DFT results

| Compound | Space group | Functional | Result |
|---|---|---|---|
| V₃CrGe₄ | #146 | r2SCAN meta-GGA | unit cell volume (hexagonal axes) 343.9 Å³; number of formula units Z 3; volume per atom 14.33 Å³ |
| orthorhombic Ag2SO4 | Fddd | PET-OMATPES (a learned potential that was trained on r2SCAN), at its own relaxed structure and not DFT's | unit cell volume 764.4 Å³; number of atoms in the cell 56 |
| MgCd₃SeSTe₂ | #8 | TM | unit cell volume 473.8 Å³; number of atoms in the cell 16 |
| indium(III) selenide | #160 | r2SCAN+rVV10 | unit cell volume (hexagonal axes) 409.5 Å³; number of atoms in the cell 15 |
| In5As4Sb | I-4m2 | PET-OMat-S (machine-learned potential) | unit cell volume (20 atoms) 619.8 Å³ |
| CaAg₂Se₂ | #164 | PET-OMat-S (machine-learned potential) | cell volume (Z = 1) 118.0 Å³; volume per atom 23.59 Å³ |
| PbZn4S3Se2 | Imm2 | r2SCAN meta-GGA | volume of the unit cell (Z = 2) 467.4 Å³ |
| Nb₂Os | #139 | r2SCAN meta-GGA | volume of the unit cell 100.0 Å³; number of formula units Z 2 |
| BaSrZrTiO₆ | #216 | PET-OMAD-S (machine-learned potential) | unit cell volume 528.2 Å³; number of formula units Z 4 |
| antiperovskite Sc3InC | Pm-3m | DFT-LDA | unit-cell volume 88.79 Å³; number of formula units Z 1 |
| orthorhombic perovskite lanthanum scandate | - | HSE06+D3 | unit cell volume 257.8 Å³; number of formula units Z 4; volume per atom 12.89 Å³ |
| cubic potassium tantalate | - | RPBE | unit cell volume (Z = 1) 66.50 Å³; volume per atom 13.30 Å³ |